[r2SCAN+rVV10] La2BiAs3 in Imm2: single-crystal elastic constant C44 = 20.6 GPa, single-crystal elastic constant C55 = 52.7 GPa, single-crystal elastic constant C66 = 22.4 GPa
[DFT (r2SCAN)] SrCaCuO3 in C2/m: single-crystal elastic constant C44 = 49.2 GPa, single-crystal elastic constant C55 = 55.7 GPa, single-crystal elastic constant C66 = 89.4 GPa, single-crystal elastic constant C15 = 22.7 GPa, single-crystal elastic constant C25 = 14.6 GPa, single-crystal elastic constant C35 = -5.0 GPa
[DFT (r2SCAN)] orthorhombic NbSi in Cmcm, No. 63: single-crystal elastic constant C11 = 289 GPa, single-crystal elastic constant C12 = 107 GPa, single-crystal elastic constant C13 = 152 GPa, single-crystal elastic constant C22 = 417 GPa, single-crystal elastic constant C23 = 133 GPa, single-crystal elastic constant C33 = 287 GPa
[r2SCAN+U] K2NiF4-type Sr2CoO4: single-crystal elastic constant C11 = 202 GPa, single-crystal elastic constant C12 = 56.2 GPa, single-crystal elastic constant C13 = 83.3 GPa, single-crystal elastic constant C33 = 230 GPa, single-crystal elastic constant C44 = 58.3 GPa, single-crystal elastic constant C66 = 73.0 GPa
[r2SCAN+U+rVV10] monoclinic K2Fe2Cl7 in C2/m, No. 12 (remark: elastically unstable): single-crystal elastic constant C46 = 5.6 GPa
[DFT (r2SCAN)] monoclinic Sr3UO2(TeO3)4 in C2/c, No. 15: single-crystal elastic constant C11 = 55.5 GPa, single-crystal elastic constant C12 = 22.8 GPa, single-crystal elastic constant C13 = 11.3 GPa, single-crystal elastic constant C22 = 88.8 GPa, single-crystal elastic constant C23 = 27.0 GPa, single-crystal elastic constant C33 = 68.9 GPa
[DFT (r2SCAN)] monoclinic Ca2InTaO6 in C2/m, No. 12: single-crystal elastic constant C44 = 85.4 GPa, single-crystal elastic constant C55 = 82.7 GPa, single-crystal elastic constant C66 = 62.5 GPa, single-crystal elastic constant C15 = -4.0 GPa, single-crystal elastic constant C25 = -12.6 GPa, single-crystal elastic constant C35 = -23.3 GPa
[DFT (r2SCAN)] NiMnTe3 in R-3: single-crystal elastic constant C15 = 2.7 GPa